Within r2SCAN shifted to the HSE06 gap, Y₂ZnPtO₆ (#14) is found to have a principal refractive index at 589 nm (axis inclined 46° to c) of 2.27, a refractive index n at 11° from [100] (λ = 589 nm) of 2.30 and a refractive index nb at 589 nm of 2.34.
CaSc₂O₄ (calcium scandate) (#62) was studied in r2SCAN shifted to the HSE06 gap, where its refractive index na at 589 nm equals 1.98, its refractive index nb at 589 nm equals 2.03 and its refractive index at 589 nm for light polarized along c equals 2.01.